r²SCAN gives LaAlTa₂S₈ in C2 a volume of the conventional unit cell (24 atoms) of 552.3 Å³ and a volume per atom of 23.01 Å³. r²SCAN+U predicts that orthorhombic BFO has a volume of the conventional unit cell of 240.4 Å³ and a number of formula units Z of 4. r²SCAN+D3(BJ)-ATM+SOC gives LiBSe₂ in I4̄2d a volume of the conventional unit cell (16 atoms) of 280.2 Å³. r²SCAN+rVV10 predicts that MgRu₂Te₅ in Pmn2₁ has a volume of the conventional unit cell (80 atoms) of 1881 Å³. PBEsol gives 3C-SiC in F-43m a volume of the conventional unit cell of 83.14 Å³ and a number of formula units Z of 4. rev-vdW-DF2 predicts that platinum ditelluride (PtTe₂) in P6₃mc has a volume of the conventional unit cell of 157.4 Å³ and a number of atoms in the cell of 6. r²SCAN gives NaZrNSe in Pmmn a volume of the conventional unit cell (Z = 2) of 150.1 Å³. r²SCAN predicts that Ti₃Ta₅C₄ in R3m has a volume of the conventional unit cell (hexagonal axes) of 488.2 Å³ and a number of formula units Z of 3. MACE-MPA-0+D3(BJ) (machine-learned potential) gives LaSbIn₂O₆ in P3̄m1 a volume of the conventional unit cell of 152.2 Å³, a number of atoms in the cell of 10 and a volume per atom of 15.22 Å³. PBEsol gives fluorite-type titanium dihydride a volume of the conventional unit cell of 83.79 Å³, a number of formula units Z of 4 and a volume per atom of 6.983 Å³. optPBE-vdW predicts that Au₂N₂C₂SO in Pm has a volume of the conventional unit cell (8 atoms) of 153.7 Å³ and a volume per atom of 19.21 Å³. r²SCAN+rVV10 predicts that C₉H₉Cl₃ in P1̄ has a volume of the conventional unit cell (Z = 2) of 441.0 Å³ and a volume per atom of 10.50 Å³. revPBE predicts that mercury chromium selenide (HgCr₂Se₄) in Fd3̄m has a volume of the conventional unit cell of 1326 Å³ and a number of atoms in the cell of 56. Stillinger-Weber (force field) predicts that Hg₆SSe₃Te₂ in P3m1 has a volume of the conventional unit cell (12 atoms) of 351.7 Å³. r²SCAN+D4 gives Sc₄Hf₄Ge₇Se₂₁ in P3 a volume of the conventional unit cell of 891.0 Å³ and a number of atoms in the cell of 36. r²SCAN gives ZrIrCo in Imma a volume of the conventional unit cell (Z = 4) of 181.2 Å³.